Calculated properties

- Ca2PdCu4Ge3 [P-4m2]: DFT (r2SCAN) electronic density of states at the Fermi level N(EF) 0.38 per eV per atom
- In3Cu3Ba [Pmmn]: DFT (r2SCAN) electronic density of states at the Fermi level N(EF) 0.35 per eV per atom